[r²SCAN+rVV10] KAgTeI₆ (space group No. 149): convex hull distance ΔE_hull = 58 meV atom⁻¹, cohesion energy = 2.17 eV atom⁻¹, crystallographic density Dx = 4.56 g cm⁻³, formation energy with SOC = -0.455 eV atom⁻¹
[r²SCAN+rVV10] CsK₂BAs₂ (space group No. 15): convex hull distance ΔE_hull = 10 meV atom⁻¹, cohesion energy = 3.01 eV atom⁻¹, crystallographic density Dx = 3.09 g cm⁻³
[r²SCAN+rVV10] TlBiZnCl₆ (space group No. 163): convex hull distance ΔE_hull = 46 meV atom⁻¹, cohesion energy = 2.88 eV atom⁻¹, crystallographic density Dx = 4.33 g cm⁻³, formation energy with SOC = -1.199 eV atom⁻¹
[r²SCAN+rVV10] C8H10N4OS2 (space group P21): convex hull distance ΔE_hull = 255 meV atom⁻¹, cohesion energy = 4.59 eV atom⁻¹, crystallographic density Dx = 1.59 g cm⁻³
[DFT-r2SCAN] Cs5KF6 (space group C2/m): convex hull distance ΔE_hull = 14 meV atom⁻¹, cohesion energy = 3.65 eV atom⁻¹, crystallographic density Dx = 4.40 g cm⁻³
[r²SCAN+rVV10] Sr2TeSe (space group R-3m): convex hull distance ΔE_hull = 17 meV atom⁻¹, cohesion energy = 4.47 eV atom⁻¹, crystallographic density Dx = 4.72 g cm⁻³, formation energy with SOC = -2.192 eV atom⁻¹
[r²SCAN+rVV10] YGaS₃ (space group No. 40): convex hull distance ΔE_hull = 63 meV atom⁻¹, cohesion energy = 4.89 eV atom⁻¹, crystallographic density Dx = 3.34 g cm⁻³
[r²SCAN+rVV10] orthorhombic perovskite BaZrS₃: convex hull distance ΔE_hull = 0.0 meV atom⁻¹, cohesion energy = 5.65 eV atom⁻¹, crystallographic density Dx = 4.34 g cm⁻³
[r²SCAN+U] Sr₂Co(SeO₃)₂Cl₂ (space group No. 14): convex hull distance ΔE_hull = 0.0 meV atom⁻¹, crystallographic density Dx = 4.35 g cm⁻³
[r²SCAN+rVV10] Cd₃AsI₃ (space group No. 6): convex hull distance ΔE_hull = 15 meV atom⁻¹, cohesion energy = 2.13 eV atom⁻¹, crystallographic density Dx = 5.13 g cm⁻³, formation energy with SOC = -0.491 eV atom⁻¹
[r²SCAN+rVV10] Ba2Cu2USe6 (space group C2/m): convex hull distance ΔE_hull = 125 meV atom⁻¹, cohesion energy = 4.47 eV atom⁻¹, crystallographic density Dx = 6.06 g cm⁻³, formation energy with SOC = -1.312 eV atom⁻¹
[r²SCAN+rVV10] C₁₃H₁₇BrO₃ (space group No. 4): convex hull distance ΔE_hull = 189 meV atom⁻¹, cohesion energy = 4.63 eV atom⁻¹, crystallographic density Dx = 1.59 g cm⁻³
[r²SCAN+rVV10] CuN₂F₂ (space group No. 12): convex hull distance ΔE_hull = 73 meV atom⁻¹, cohesion energy = 4.16 eV atom⁻¹, crystallographic density Dx = 3.14 g cm⁻³
[DFT-r2SCAN] Gd3AsS5Cl2 (space group Cc): convex hull distance ΔE_hull = 0.0 meV atom⁻¹, cohesion energy = 4.87 eV atom⁻¹, crystallographic density Dx = 5.16 g cm⁻³
[r²SCAN+U] Li₅Fe₅Ti₂O₁₂ (space group No. 5): convex hull distance ΔE_hull = 28 meV atom⁻¹, crystallographic density Dx = 4.42 g cm⁻³
[DFT-r2SCAN] SrAgScF₆ (space group No. 163): convex hull distance ΔE_hull = 60 meV atom⁻¹, cohesion energy = 5.08 eV atom⁻¹, crystallographic density Dx = 4.00 g cm⁻³
[r²SCAN+U] Co2O3 (space group R-3): convex hull distance ΔE_hull = 114 meV atom⁻¹, crystallographic density Dx = 6.08 g cm⁻³ [measured: Co2O3 (phase not stated): density = 5.18 g/cm³ (288 to 298 K)]
[r²SCAN+rVV10] InAlS₂ (space group No. 15): convex hull distance ΔE_hull = 62 meV atom⁻¹, cohesion energy = 4.08 eV atom⁻¹, crystallographic density Dx = 3.60 g cm⁻³
[DFT-r2SCAN] ScPaVO₆ (space group No. 5): convex hull distance ΔE_hull = 76 meV atom⁻¹, cohesion energy = 6.97 eV atom⁻¹, crystallographic density Dx = 6.39 g cm⁻³, formation energy with SOC = -3.416 eV atom⁻¹
[r²SCAN+rVV10] Ra₂PBr (space group No. 166): convex hull distance ΔE_hull = 0.0 meV atom⁻¹, cohesion energy = 3.80 eV atom⁻¹, crystallographic density Dx = 5.80 g cm⁻³, formation energy with SOC = -1.708 eV atom⁻¹
[r²SCAN+U] NaPbFeO4 (space group Pmc21): convex hull distance ΔE_hull = 27 meV atom⁻¹, crystallographic density Dx = 6.90 g cm⁻³, formation energy with SOC = -1.446 eV atom⁻¹
[r²SCAN+rVV10] AcUZrS₆ (space group No. 163): convex hull distance ΔE_hull = 92 meV atom⁻¹, cohesion energy = 5.68 eV atom⁻¹, crystallographic density Dx = 5.10 g cm⁻³, formation energy with SOC = -1.881 eV atom⁻¹
[r²SCAN+U] Cs2Mn(SO4)2·6H2O (space group P21/c): convex hull distance ΔE_hull = 0.0 meV atom⁻¹, crystallographic density Dx = 2.78 g cm⁻³ [measured: density = 2.7375 g/cm³ (Tutton salt, 293 K)]
[r²SCAN+rVV10] C₉H₁₇NO₃ (space group No. 2): convex hull distance ΔE_hull = 104 meV atom⁻¹, cohesion energy = 4.43 eV atom⁻¹, crystallographic density Dx = 1.36 g cm⁻³
[r²SCAN+rVV10] ZnAl2Se4 (space group Pm): convex hull distance ΔE_hull = 53 meV atom⁻¹, cohesion energy = 3.78 eV atom⁻¹, crystallographic density Dx = 4.32 g cm⁻³ [measured: ZnAl2Se4 (chalcopyrite type, I-4): density = 4.37 g/cm³]
[r²SCAN+rVV10] TlSr₂PuBr₈ (space group No. 10): convex hull distance ΔE_hull = 81 meV atom⁻¹, cohesion energy = 3.77 eV atom⁻¹, crystallographic density Dx = 4.69 g cm⁻³, formation energy with SOC = -1.924 eV atom⁻¹
[r²SCAN+rVV10] BaGa2GeSe6 (space group P1): convex hull distance ΔE_hull = 0.0 meV atom⁻¹, cohesion energy = 3.84 eV atom⁻¹, crystallographic density Dx = 5.15 g cm⁻³ [measured: BaGa2GeSe6 (trigonal, R3): density = 5.201 g/cm³ (calculated from lattice parameters, X-ray)]
[r²SCAN+rVV10] Cs₂NaLi₃As₂ (space group No. 6): convex hull distance ΔE_hull = 28 meV atom⁻¹, cohesion energy = 2.35 eV atom⁻¹, crystallographic density Dx = 3.40 g cm⁻³
[DFT-r2SCAN] Ti3W(PO4)6 (space group R3): convex hull distance ΔE_hull = 2 meV atom⁻¹, cohesion energy = 5.90 eV atom⁻¹, crystallographic density Dx = 3.25 g cm⁻³, formation energy with SOC = -2.643 eV atom⁻¹
[r²SCAN+rVV10] C₉H₁₁FN₂O₅ (space group No. 4): convex hull distance ΔE_hull = 245 meV atom⁻¹, cohesion energy = 4.78 eV atom⁻¹, crystallographic density Dx = 1.70 g cm⁻³
[DFT-r2SCAN] K4Cm2(CO3)3F4 (space group C2): convex hull distance ΔE_hull = 0.0 meV atom⁻¹, cohesion energy = 5.47 eV atom⁻¹, crystallographic density Dx = 4.60 g cm⁻³, total magnetization = 0.00 μB per formula unit, formation energy with SOC = -2.599 eV atom⁻¹
[DFT-r2SCAN] Co₂Ge₃Se₃ (space group No. 148): convex hull distance ΔE_hull = 0.0 meV atom⁻¹, cohesion energy = 3.90 eV atom⁻¹, crystallographic density Dx = 6.67 g cm⁻³ [measured: CoGe1.5Se1.5 (alloy, cubic): density = 6.62 g/cm³ (directly measured density)]